DFT-HSE06 predicts that PtSi2 (Fm-3m) has a unit-cell volume (12 atoms) of 190.1 Å³.
SevenNet-0 (machine-learned potential) gives MgCd2Hg2S2Te3 (Cm) a volume of the conventional unit cell of 631.4 Å³ and a number of atoms in the cell of 20.
mBEEF gives Mg2CdO3 (P-3m1) a volume of the unit cell of 63.55 Å³ and a number of formula units Z of 1.
DFT-r2SCAN gives Ba2Ag3In (Cm) a unit cell volume (Z = 2) of 350.9 Å³.
PET-OMAD-S (machine-learned potential) predicts that Ge3Si (P3m1) has a unit cell volume of 263.8 Å³ and a number of formula units Z of 3.
DFT-r2SCAN gives LiS (dilithium disulfide) (P63/mmc) a unit cell volume of 130.1 Å³, a number of atoms in the cell of 8 and a volume per atom of 16.26 Å³.
DFT-r2SCAN predicts that Heusler Co2FeIn (Fm-3m) has a unit cell volume (Z = 4) of 209.8 Å³.
DFT-r2SCAN predicts that In2W2O5 (P21/c) has a cell volume (Z = 8) of 1066 Å³.
DFT-r2SCAN gives rhombohedral barium metatitanate (R3m) a cell volume V (hexagonal axes) of 195.4 Å³ and a number of atoms in the cell of 15.
SevenNet-l3i5 (machine-learned potential) gives Hf2NbVN4 (C2/m) a conventional cell volume of 173.6 Å³ and a number of atoms in the cell of 16.
DFT-PBEsol gives Pt4CoCuAl6 (I4/mmm) a unit cell volume of 326.3 Å³ and a number of atoms in the cell of 24.
r²SCAN+rVV10 gives SrPbNb2O6 (Fm-3m) a unit cell volume (40 atoms) of 526.6 Å³ and a volume per atom of 13.16 Å³.
PET-OMat-S (machine-learned potential) gives Ni (nickel) (I4/mmm) a conventional cell volume of 21.72 Å³, a number of atoms in the cell of 2 and a volume per atom of 10.86 Å³.
DFT (LDA) predicts that fluorite-type silicon(IV) oxide (Fm-3m) has a unit-cell volume (12 atoms) of 91.92 Å³ and a volume per atom of 7.660 Å³.
PET-OMAD-S (machine-learned potential) predicts that ScPd4As2 (P42/mnm) has a unit cell volume of 228.2 Å³, a number of atoms in the cell of 14 and a volume per atom of 16.30 Å³.
DFT-PBEsol predicts that ZrCrIr6 (P4/mmm) has a volume of the conventional unit cell (Z = 1) of 115.1 Å³.